DFT results

Formula	Symmetry	System	Theory	Mean electron effective mass [m_e]
K2MgZrSe4	P2/m	-	r²SCAN+rVV10	0.60
RaBe3O4	P-62c	-	r²SCAN	0.43
RbLiSnCl6	P312	-	PBEsol+D3(BJ)	1.22
SrLa2SnO6	R-3	in the CaLa2SnO6 lattice	HSE	0.49
Ca3Tm2UN6	C2/m	-	r²SCAN	4.30
In2ZrCl6	P-3m1	-	SCAN+rVV10	0.91
BeZn3Te3S	Cm	-	PBEsol+D3	0.15
TlHgAsS3	Cmce	-	r²SCAN+rVV10	0.49